First-principles data

Within DFT (r2SCAN), Zr$_{5}$AgSn$_{3}$ (P6$_{3}$/mcm, no. 193) is found to have an rms atomic displacement of zirconium per Cartesian direction at 298 K of 0.089 Å, an rms atomic displacement of silver per Cartesian direction at 298 K of 0.132 Å and an rms atomic displacement of tin per Cartesian direction at 298 K of 0.085 Å.